Simulation summary

formula  symmetry  functional  remark  result
La2NiZn3Ge4  P-4m2  DFT-r2SCAN  -  volume 19.0 Å3/atom
RaSe2  C2/c  DFT-r2SCAN  doubtful  static ε_r 10.1
Pt3Pd3GeSi2  P-62m  DFT-HSE06  -  calculated energy band gap 0.00 eV
NiSb2F8  C2/c  DFT-HSE06  -  ion-clamped dielectric constant 2.29; n 1.51; birefringence Δn 0.022; sub-bandgap reflectance 0.042; electronic dipole polarizability 13.6 Å³ per formula unit